We ran DFT-HSE06 on MgCd3Te4 [Amm2] and found that its E_f is -0.7 eV/atom.
When AgPtY2 [Pmc21] is calculated with DFT-r2SCAN, the E_f is -0.8 eV/atom.